ZnCu<sub>2</sub>SiSe<sub>2</sub>S<sub>2</sub> (C2, no. 5), v<sub>S</sub> center by r2SCAN with HSE06 band edges (remark: further charges may be stable) → N<sub>unpaired</sub> (q = 0) 0.00, N<sub>unpaired</sub> (q = -1) 1, N<sub>unpaired</sub> (q = -2) 0.00
LiAsF<sub>6</sub> (R-3, no. 148), F<sub>i</sub> center by r2SCAN with HSE06 band edges → N<sub>unpaired</sub> (q = +1) 0.00, N<sub>unpaired</sub> (q = 0) 1, N<sub>unpaired</sub> (q = -1) 0.00